Cd3Al2Sn3As8 [I-43m] by r²SCAN+rVV10 → unit cell volume (Z = 4) 1709 Å³
ScPd3 [Fm-3m] by r²SCAN+rVV10 → unit cell volume (16 atoms) 253.4 Å³, volume per atom 15.84 Å³
Y5GaN6 [P-6m2] by DFT (r2SCAN) → unit cell volume (12 atoms) 195.7 Å³, volume per atom 16.31 Å³
NiP$_2$Tb [I-4m2] by DFT (r2SCAN) → volume of the conventional unit cell (Z = 2) 133.0 Å³, volume per atom 16.62 Å³